* magnesium cadmium boride MgCd$_3$B$_8$ (P6/mmm): SevenNet-0 (machine-learned potential) unit cell volume 128.9 Å³, number of formula units Z 1
* TaWCo4 (P-6m2): r2SCAN unit-cell volume 144.4 Å³, number of atoms in the cell 12
* In$_2$Al$_3$As$_4$Sb (Cm): r2SCAN+D3(BJ)-ATM volume of the unit cell 516.9 Å³, number of formula units Z 2
* GeSiC$_2$ (P-6m2): rev-vdW-DF2 volume of the conventional unit cell 61.51 Å³, number of formula units Z 1
* Cr-Ru-Ir compound Cr$_4$RuIr$_4$ (Imm2): PBEsol conventional cell volume 231.1 Å³, number of formula units Z 2
* half-Heusler HoNiBi: r2SCAN volume of the unit cell 270.7 Å³, number of formula units Z 4
* strontium hafnium cadmium antimonide SrHfCd$_4$Sb$_4$ (P2/m): PBEsol unit-cell volume 262.9 Å³, number of atoms in the cell 10, volume per atom 26.29 Å³
* Ga$_5$P$_3$As$_2$ (I-4m2): PET-OMAD-S (machine-learned potential) cell volume V 422.1 Å³, number of formula units Z 2